Calculated properties

| Crystal | Symmetry | Theory | Result | experiment |
|---|---|---|---|---|
| BaCuNpSe<sub>4</sub> | No. 11 | r²SCAN+rVV10 | crystal binding energy relative to isolated atoms 4.61 eV atom⁻¹; density 7.08 g/cc; formation energy per atom including spin-orbit coupling -1.445 eV atom⁻¹ | - |
| Ca2CdO3 | Immm | AFQMC | crystal binding energy relative to isolated atoms 4.753 eV atom⁻¹ | - |
| BaCa<sub>8</sub>Sr<sub>6</sub> | No. 148 | r²SCAN | crystal binding energy relative to isolated atoms 1.95 eV atom⁻¹; density 2.17 g/cc | - |
| NpH4I5 | P1 | r²SCAN+rVV10 | crystal binding energy relative to isolated atoms 2.63 eV atom⁻¹; density 4.71 g/cc; formation energy per atom including spin-orbit coupling -0.448 eV atom⁻¹ | - |
| HORb | No. 36 | AFQMC | crystal binding energy relative to isolated atoms 3.417 eV atom⁻¹ | - |
| Sr<sub>4</sub>Zn | No. 139 | r²SCAN | crystal binding energy relative to isolated atoms 1.79 eV atom⁻¹; density 3.09 g/cc | - |
| Ce2VZnAs2O2 | P-4m2 | r²SCAN | crystal binding energy relative to isolated atoms 5.21 eV atom⁻¹; density 6.59 g/cc | - |
| Po<sub>4</sub>TaTl<sub>3</sub> | No. 217 | r²SCAN+rVV10 | crystal binding energy relative to isolated atoms 3.30 eV atom⁻¹; density 9.11 g/cc; formation energy per atom including spin-orbit coupling -0.063 eV atom⁻¹ | - |
| elemental bromine (Br) | No. 64 | r²SCAN+rVV10 | crystal binding energy relative to isolated atoms 1.48 eV atom⁻¹; density 4.35 g/cc | cohesive energy = 1.22 eV per atom (solid, 0 K), density = 3.937 g/cm³ (solid, solid at melting point) |
| AsMn<sub>3</sub> | No. 107 | r²SCAN | crystal binding energy relative to isolated atoms 3.27 eV atom⁻¹; density 7.00 g/cc | - |
| LiAl2Br8 | C2/m | r²SCAN+rVV10 | crystal binding energy relative to isolated atoms 3.07 eV atom⁻¹; density 3.56 g/cc | - |
| Cl<sub>8</sub>HgNpTl<sub>2</sub> | No. 10 | r²SCAN+rVV10 | crystal binding energy relative to isolated atoms 3.25 eV atom⁻¹; density 4.86 g/cc; formation energy per atom including spin-orbit coupling -1.491 eV atom⁻¹ | - |
| KNpPo<sub>2</sub> | No. 166 | r²SCAN+rVV10 | crystal binding energy relative to isolated atoms 3.84 eV atom⁻¹; density 7.34 g/cc; formation energy per atom including spin-orbit coupling -0.967 eV atom⁻¹ | - |
| CaSr<sub>2</sub> | No. 8 | r²SCAN | crystal binding energy relative to isolated atoms 1.86 eV atom⁻¹; density 2.28 g/cc | - |
| Na<sub>2</sub>NpO<sub>6</sub>Sr<sub>3</sub> | No. 12 | r²SCAN | crystal binding energy relative to isolated atoms 5.20 eV atom⁻¹; density 5.71 g/cc; formation energy per atom including spin-orbit coupling -2.789 eV atom⁻¹ | - |
| NaAmMo2O8 | I-4 | r²SCAN | crystal binding energy relative to isolated atoms 5.61 eV atom⁻¹; density 6.16 g/cc; formation energy per atom including spin-orbit coupling -2.507 eV atom⁻¹ | - |